r2SCAN+U run on Ni5VO4(BO3)2 (space group Pmc21) finished: volume per atom = 9.3 Å³/atom